Simulation summary

We ran r2SCAN meta-GGA on Ca$_{2}$Ni$_{3}$PdGe$_{2}$P$_{2}$ [C2] and found that its mean distance d$_{avg}$ of the 4 nearest atoms from the Ni site is 2.325 Å.